First-principles data

## GaAg9TeS5 (space group P213)
r2SCAN+rVV10 results
conventional cell volume: 1275 Å³
number of formula units Z: 4

## Ca2TiPbO6 (space group Fm-3m)
SevenNet-0 (machine-learned potential) results
conventional cell volume (Z = 4): 535.3 Å³

## B20 CrSi
HSE06+D3 results
conventional cell volume: 96.16 Å³
number of formula units Z: 4

## CTeO5 (space group P-1)
r2SCAN+rVV10 results
conventional cell volume: 608.2 Å³
number of atoms in the cell: 42
volume per atom: 14.48 Å³